Computed values

Compound	Space group	Theory	Unit cell volume (Z = 2) [Å³]	Volume per atom [Å³]
VCd₁₂	#204	GGA-PBEsol	537.8	20.68